According to r²SCAN, Pt₂MgScCa (I-4m2) has an electronic DOS at the Fermi energy of 0.41 per eV per atom.